Computed values

(010) monoclinic Fe$_7$CoSi$_4$O$_{16}$ surface (Pc), on: cation by r2SCAN+U -> H$_2$O adsorption energy (ΔE$_{ads}$) at a cationic metal or metalloid center -1.11 eV, NH$_3$ adsorption energy (ΔE$_{ads}$) at a cationic metal or metalloid center -1.42 eV, adsorption energy difference (H$_2$O minus NH$_3$) at a metal or metalloid cation site 0.32 eV
triclinic C$_{10}$H$_{10}$Br$_8$N$_2$Sn (P-1) by r2SCAN+rVV10 -> effective electron mass at 12° to the [10−1] direction 1.1 m₀, electron effective mass at 12° from the normal to the ac plane 3.3 m₀, effective electron mass at 12° to the [101] direction 9.1 m₀
AlB2-type tantalum diboride by rMS-RPBEl -> calculated energy band gap 0.00 eV; vs measured: band gap = 0 eV (metallic, no gap)
cubic AuCu$_4$Nd (F-43m) by r2SCAN meta-GGA -> Nd 5d orbital occupancy per atom 2.8, occupied Nd 5d band centre relative to E$_F$ -2.87 eV, Cu 3d orbital occupancy per atom 9.8, occupied Cu 3d band centre relative to E$_F$ -2.98 eV, Au 5d orbital occupancy per atom 9.6, occupied Au 5d band centre relative to E$_F$ -4.72 eV
orthorhombic VZn$_2$N$_3$ (Cmc2$_1$), vacancy on the Zn sublattice (v$_{\mathrm{Zn}}$), chemical potentials set by the host's decomposition products by r2SCAN with HSE06 band edges (remark: further charges may be stable) -> ΔH$_f$ (E$_F$ = E$_{VBM}$ + E$_g$/2) 3.94 eV
tetragonal Co$_2$Sc$_5$Sb (I4/mcm) by r2SCAN meta-GGA -> calculated energy band gap 0.00 eV
SrAg2SnSe3S (P1), (1-11) surface, ending in SeS over SrAg2Sn, from the bulk band edges by HSE06 hybrid DFT -> surface electron affinity (EA) 4.52 eV
α-aluminum oxide, C–F defect pair (C$_{\mathrm{Al}}$–F$_{\mathrm{O}}$) by HSE06 hybrid DFT (remark: C_Al–F_O(-3) has rearranged away from the named sites; C_Al–F_O can rearrange into a lower defect) -> spin magnetic moment in the -3 charge state 1 μB
trigonal TiCaSeO$_6$ (P-31c) by r2SCAN meta-GGA -> electron DOS effective mass 1.5 m₀, effective density of states for electrons at T = 300 K 4.8e+19 cm⁻³, energy difference between the first and second conduction bands 0.00 eV, m$_h$* 6.0 m₀, density of states effective mass of holes 10 m₀, 300 K effective density of valence-band states N$_V$ 8.5e+20 cm⁻³
cubic Rh$_2$MgSc (Fm-3m) by r2SCAN meta-GGA -> incompressibility 141 GPa
monoclinic Rh$_3$Y$_2$LaC$_6$ (C2) by HSE12+SOC -> calculated energy band gap 0.00 eV
orthorhombic ScSbO$_4$ (Cmmm), constrained to the ScBiO$_4$ lattice by r2SCAN meta-GGA -> mean distance to the closest neighbouring atom 2.047 Å, average nearest-neighbor distance at the 6-coordinate Sb site 2.054 Å
orthorhombic Sc$_2$SiSb (Cmcm) by r2SCAN meta-GGA -> 400–700 nm absorption cross section per volume of a sphere in water in the small-particle limit 14 μm²/μm³, 700–1350 nm absorption cross section per volume of a sphere in water in the small-particle limit 6.0 μm²/μm³
rhombohedral CdHgTe$_2$ (R3m) by r2SCAN meta-GGA -> V/N 35.4 Å3/atom
tetragonal SnCu$_4$Y$_2$Ge$_3$ (P-4m2) by r2SCAN meta-GGA -> EFG tensor eigenvalue V$_{zz}$ for Y 4.03 ×10²¹ V/m², electric field gradient asymmetry η at the yttrium nucleus 0.12, EFG tensor eigenvalue V$_{zz}$ for Sn -16.9 ×10²¹ V/m², electric field gradient asymmetry η at the tin nucleus 0.00
cubic AgLaSrGe (F-43m) by GGA-PBEsol (remark: doubtful) -> N(E) within ~0.2 eV of E$_F$ 0.441 states/eV per atom, average Fermi velocity 3.247 10⁵ m/s, orientationally averaged unscreened plasma frequency 2.633 eV, direction-averaged ρλ 44.49 10⁻¹⁶ Ω m²